Simulation summary

## cubic SrCl2(111)/orthorhombic LiB3O5(210) interface
r2SCAN+rVV10 results
work of separation (WoS): 0.53 J m⁻²
shortest film–substrate distance: 1.96 Å
interfacial dipole shift: -0.11 eV

## Cd2 Sb1 Zr1 (space group I-4m2), cell parameters taken from ZrZn2Sb
DFT (LDA) results
DOS within ~0.2 eV of E_F: 0.366 states/eV per atom
average electron speed at the Fermi level: 5.200 10⁵ m/s

## C8H5NO8U (space group C2/c)
r2SCAN+rVV10 shifted to the HSE06 gap results
long-wavelength refractive index: 1.75
electronic dielectric constant: 3.05
refractive index n (λ = 589 nm): 1.78
birefringence Δn at long wavelengths: 0.194
birefringence at 589 nm: 0.218
Abbe's number: 31

## As2 Br2 Hg3 (space group P-1)
r2SCAN+SOC results
spin splitting ΔE_VB: 0.00 meV
valence-band spin-splitting constant: 0.00 eV Å
conduction-band spin splitting: 0.00 meV
spin-splitting coefficient α_CB: 0.00 eV Å

## SrPbAl2O6 (space group Fm-3m)
MACE-MPA-0 (machine-learned potential) results
E_f: -2.39 eV per atom

## Au3 Bi2 Ge2 (space group C2/m)
r2SCAN+rVV10 results
shear modulus: 11.0 GPa
Young's modulus of elasticity: 31.1 GPa
Poisson ratio (ν): 0.42
density ρ: 11.3 g cm⁻³
bulk modulus of elasticity: 60.9 GPa
universal elastic anisotropy index: 2.5

## antiperovskite Ba3SnO (space group Pm-3m), +3% uniaxial strain along [001], other dimensions held
WC results
remark: without LO-TO splitting
highest Γ-point phonon frequency: 185 1/cm

## Cu2 Ga5 Sc5 (space group C2/m)
DFT-r2SCAN results
volume-specific absorption cross-section σ_abs/V of a small sphere in H₂O (400–700 nm): 15 μm²/μm³
volume-specific absorption cross-section σ_abs/V of a small sphere in H₂O (700–1350 nm): 5.1 μm²/μm³